At the HSE06 level, matlockite-type SrBrF shows a total magnetic moment of 0.00 μB per formula unit.

At the AM05 level, Heusler GaMnRu₂ (remark: in its own antiferromagnetic order) shows a total magnetic moment of 0.00 μB/formula unit.

According to r2SCAN, FeCuLiF₆ in P4₂nm, #102 has a magnetic moment of 4.00 μB per formula unit.

At the r2SCAN level, MgCdCo2Ni2In2 in P-4m2 (remark: another spin order may be lower) shows a total magnetic moment of 2.88 μB per formula unit.

At the r2SCAN level, RbAlC₂N₄ in I4/mcm, #140 shows a net magnetic moment of 0.00 μB per formula unit.

At the r2SCAN+rVV10 level, Lu₃H₂Te₃F in P6̄m2, #187 shows a magnetic moment of 0.00 μB/formula unit.

At the r2SCAN level, Fe₂₅La₂P₁₂ in Pbam, #55 shows a total magnetic moment per formula unit of 37.93 μB.

According to r2SCAN+rVV10, MgTl₂S₂ in P3̄m1, #164 has a net magnetic moment of 0.00 μB per formula unit.